Computed values

PdInGa3 (space group No. 11) / r²SCAN / V/N 18.3 Å³/atom